First-principles data

With r2SCAN, we obtain for VGe2Sb (R3m, No. 160) a volume of the unit cell (hexagonal axes) of 239.5 Å³ and a number of formula units Z of 3.
With r2SCAN, we obtain for BaAl2 (Fd-3m, No. 227) a cell volume V (24 atoms) of 615.6 Å³.
With MACE-MPA-0 (machine-learned potential), we obtain for ilmenite CdTiO3 (R-3, No. 148) a volume of the unit cell (hexagonal axes) of 367.4 Å³ and a number of atoms in the cell of 30.
With r2SCAN, we obtain for Al2CS (I-42d, No. 122) a cell volume V (Z = 4) of 242.8 Å³ and a volume per atom of 15.17 Å³.
With r2SCAN+rVV10, we obtain for CaMgS2 (R-3m, No. 166) a unit-cell volume (hexagonal axes) of 239.9 Å³ and a number of atoms in the cell of 12.
Calculations on 2H-ZnSe with PW91 yield a unit-cell volume of 93.85 Å³ and a number of formula units Z of 2.
With PBEsol, we obtain for ZrTi2Ni2Si3 (Pm, No. 6) a volume of the unit cell of 114.1 Å³, a number of formula units Z of 1 and a volume per atom of 14.26 Å³.
With MACE-MPA-0 (machine-learned potential), we obtain for In2NP (Pmc2_1, No. 26) a cell volume V (Z = 2) of 163.7 Å³.
Calculations on Fe5Al6 (Immm) with r2SCAN yield a cell volume V (Z = 2) of 291.9 Å³.
With PBEsol, we obtain for AgGaSiSe4 (I-4, No. 82) a unit-cell volume (Z = 2) of 332.7 Å³.
Calculations on SrLaNb2O3N3 (Pmc2_1, No. 26) with HSE06 yield a cell volume V (20 atoms) of 265.4 Å³ and a volume per atom of 13.27 Å³.
With PBEsol, we obtain for LaCuMo2O6 (P4/mmm) a cell volume of 121.3 Å³ and a number of formula units Z of 1.
Calculations on Co3Cu4Al5 (Cmm2, No. 35) with PET-OMat-S (machine-learned potential) yield a cell volume of 317.0 Å³ and a number of atoms in the cell of 24.
Calculations on Te (Pmc2_1, No. 26) with PET-MAD-S 1.6 (machine-learned potential) (remark: doubtful) yield a unit cell volume of 129.8 Å³ and a number of atoms in the cell of 4.
With PET-OMAD-S (machine-learned potential), we obtain for Pt7Sb (Fm-3m, No. 225) a cell volume (32 atoms) of 500.3 Å³.
Calculations on BaHfN2 (P4/nmm) with r2SCANh yield a volume of the unit cell (Z = 2) of 143.0 Å³.
With r2SCAN, we obtain for Ba32Y16CuO48F15 (Cm, No. 8) a cell volume (224 atoms) of 4207 Å³.
With r2SCAN, we obtain for Pt3CuAg2 (P-31m, No. 162) a cell volume V (12 atoms) of 183.1 Å³.
With PBEsol, we obtain for BaNa2S2 (P-3m1, No. 164) a unit cell volume of 131.8 Å³ and a number of formula units Z of 1.
Calculations on Y2TeO6 (I-42m, No. 121) with revTPSS yield a conventional cell volume (18 atoms) of 260.3 Å³.
With r2SCAN, we obtain for Ti4GeSi7 (C2) a unit cell volume (24 atoms) of 341.1 Å³ and a volume per atom of 14.21 Å³.
With r2SCAN, we obtain for ZrNb3B8 (P6/mmm, No. 191) a unit cell volume (Z = 1) of 113.7 Å³ and a volume per atom of 9.476 Å³.
Calculations on normal spinel Mg2SnO4 with vdW-DF-C09 yield a unit-cell volume (Z = 8) of 648.3 Å³.
With r2SCAN, we obtain for NaLiO (P-43m) a unit cell volume (Z = 4) of 130.9 Å³.
With r2SCAN+U, we obtain for VOBrF (P4mm, No. 99) a cell volume V of 308.8 Å³ and a number of formula units Z of 4.
With r2SCAN+U, we obtain for CsIn2NpI6 (R3, No. 146) a volume of the unit cell (hexagonal axes, 30 atoms) of 1533 Å³ and a volume per atom of 51.09 Å³.
Calculations on Ra2Ba3Br10 (Amm2, No. 38) with r2SCAN+rVV10 yield a conventional cell volume (Z = 2) of 1042 Å³ and a volume per atom of 34.73 Å³.
Calculations on willemite-II Si3N4 (I-43d) with PET-OMat-S (machine-learned potential) yield a cell volume of 273.4 Å³ and a number of formula units Z of 4.
With rev-vdW-DF2, we obtain for AuGa8Br8Cl7 (P1, No. 1) a volume of the conventional unit cell (24 atoms) of 691.2 Å³.
With PET-OMat-S (machine-learned potential), we obtain for AlWRu (P3m1, No. 156) a unit-cell volume (3 atoms) of 45.23 Å³ and a volume per atom of 15.08 Å³.
Calculations on BaSrCa4La2Ni2 (I4/mmm, No. 139) with PBEsol yield a unit cell volume of 697.9 Å³ and a number of atoms in the cell of 20.
Calculations on Cd2Hg2SeTe3 (R3m, No. 160) with r2SCAN yield a unit-cell volume (hexagonal axes, 24 atoms) of 811.9 Å³ and a volume per atom of 33.83 Å³.